r²SCAN predicts that NiErGe [Pnma] has a minimum anti-site pair energy of 1.81 eV.